Calculated properties

Sc4Mo2Zn3C3 (C2/c) was studied in r²SCAN, where its minimum Mo–C interatomic distance equals 2.03 Å, its minimum Sc–C interatomic distance equals 2.27 Å and its distance between nearest zinc atoms equals 2.50 Å.

Within r²SCAN, LaFe2Al9 (P6/mmm) is found to have a mean Bader effective charge Q_B of La of 1.46 e, a mean Bader effective charge Q_B of Fe of -5.17 e and a mean Bader effective charge Q_B of Al of 0.99 e.

GaRhS3 (Pnma) was studied in r²SCAN, where its hole mass parallel to the c-axis equals 0.97 m₀, its effective mass of holes in the a direction equals 1.6 m₀ and its hole effective mass along b equals 1.8 m₀.

Cd2SnGeP4 (Fmm2) was studied in SG4, where its mean atomic volume equals 23.4 Å³/atom.

Within r2SCAN shifted to the HSE06 gap, DyTmCu2O4 (P-3m1) (remark: 4f levels left out) is found to have a direct-transition absorption onset at α = 1 × 10⁴ cm⁻¹ of 4.07 eV, a calculated blueshift of the absorption onset from the bandgap of 0.10 eV, a direct-transition absorption onset at α = 10 × 10⁴ cm⁻¹ of 4.12 eV, a direct contribution to the absorption coefficient at 589 nm of 0.00 per μm and a theoretical maximum power conversion efficiency of a 0.5 μm thick solar cell from direct absorption of 0.0 %.

Ca2SrZr2O7 (I4/mmm) was studied in r²SCAN, where its mean atomic volume equals 14.3 Å³/atom.

Within r²SCAN, DyCr6Ge6 (Amm2) is found to have a total magnetic moment μ_tot excluding 4f electrons of 0.00 μB per formula unit.

A (01-12) slab of (S6)(As4O6) (R-3m) was studied in r2SCAN+rVV10, where its surface energy per unit area equals 0.18 J/m^2.